Calculated properties

DFT-HSE06 run on A15 Mo3Ge in Pm-3n finished: unit cell volume = 118.5 Å³, number of atoms in the cell = 8
DFT-PBEsol run on Rh3AuZn2 in P4/mmm finished: volume of the unit cell = 83.31 Å³, number of formula units Z = 1
PET-OMat-S (machine-learned potential) run on cadmium platinum antimonide (CdPt5Sb) in P4/mmm finished: cell volume = 125.3 Å³, number of atoms in the cell = 7
DFT-r2SCAN run on lithium indium oxide (Li4InO2) in Immm finished: conventional cell volume (Z = 6) = 484.3 Å³, volume per atom = 11.53 Å³
DFT-r2SCAN run on titanium vanadium oxide (TiV2O4) in Fd-3m finished: volume of the unit cell (Z = 8) = 607.6 Å³
DFT-r2SCAN run on barium indium vanadium oxide (Ba2InVO6) in P4/mmm finished: unit cell volume (Z = 1) = 136.4 Å³
DFT-PBEsol run on rubidium lithium copper bromide (RbLiCu2Br4) in I222 finished: cell volume = 455.5 Å³, number of formula units Z = 2, volume per atom = 28.47 Å³
SCAN+rVV10 run on Mo2WS5Te in Cm finished: cell volume = 350.6 Å³, number of formula units Z = 2
DFT-PBEsol run on HfSi in Cmcm finished: volume of the conventional unit cell (Z = 4) = 133.0 Å³
DFT (LDA) run on SnZn2GeO6 in R3 finished: unit cell volume (hexagonal axes) = 310.6 Å³, number of formula units Z = 3
WC run on intermetallic Mg3Y2Hf in P4/mmm finished: volume of the conventional unit cell (Z = 1) = 146.4 Å³
DFT-PBEsol run on Sc3RuPt2 in P4/mmm finished: conventional cell volume (Z = 1) = 100.4 Å³
DFT-HSE06 run on barium calcium hydride (Ba2CaH6) in Fm-3m finished: unit cell volume = 613.5 Å³, number of formula units Z = 4
DFT-PBEsol run on cubic BaCl2 in Fm-3m finished: volume of the conventional unit cell (12 atoms) = 380.2 Å³
DFT-r2SCAN run on platinum tin silicide (Pt5SnSi) in P4/mmm finished: unit cell volume (Z = 1) = 111.4 Å³, volume per atom = 15.92 Å³
SevenNet-l3i5 (machine-learned potential) run on lithium aluminum gallium oxide (Li4Al3GaO8) in P1 finished: cell volume (16 atoms) = 170.3 Å³